When CuS in Fm-3m is calculated with rev-vdW-DF2, the cell volume V (8 atoms) is 115.2 Å³.
We ran DFT-r2SCAN on Fe7Al in Im-3m and found that its cell volume V (Z = 2) is 190.6 Å³.